{"formula": "B2CS", "sg": "I-42d", "case": "C on S's site, in the growth that favours it most", "xc": "r2SCAN with HSE06 band edges", "defect formation energy at mid-gap [eV]": 1.69}
{"formula": "matlockite-type neodymium oxide chloride", "case": "F_{O} center, growth conditions giving the lowest defect formation energy", "xc": "r2SCAN with HSE06 band edges", "defect formation energy at mid-gap [eV]": -1.76}
{"formula": "CaCuSb", "sg": "P63/mmc, #194", "case": "Cu_{Ca} center, growth conditions giving the lowest defect formation energy", "xc": "r2SCAN with HSE06 band edges", "defect formation energy at mid-gap [eV]": 0.69}
{"formula": "forsterite (Mg2SiO4)", "sg": "Pnma", "case": "P on Si's site, in the growth that favours it most", "xc": "r2SCAN with HSE06 band edges", "defect formation energy at mid-gap [eV]": -0.41}